Simulation summary

[r2SCAN meta-GGA] Ba2Zr11ZnAl2Bi2 (#139): D_calc = 6.66 g/cm^3, decomposition energy (negative if stable) = 73 meV per atom, energy of cohesion = 4.81 eV atom⁻¹, Fermi-level density of states = 0.80 per eV per atom
[r2SCAN+U] K2Mn2(SO4)3 (P213): D_calc = 3.03 g/cm^3 [lab value: density = 3.02 g/cm³ (manganolangbeinite)]
[r2SCAN+U] BiMnO3 (C2/c): D_calc = 8.30 g/cm^3, decomposition energy (negative if stable) = 23 meV per atom [lab value: BiMnO3 (perovskite): density = 8.43 g/cm³ (from unit-cell volume)]
[r2SCAN+rVV10] amorphous Se0.5Ge0.33Ga0.17 (remark: a learned potential made the glass): material density = 4.897 g/cm^3, Young's modulus of elasticity = 40.534 GPa, average coordination number Z = 3.187, mean bond distance = 2.487 angstrom, energy of formation ΔEf = -0.290 eV atom⁻¹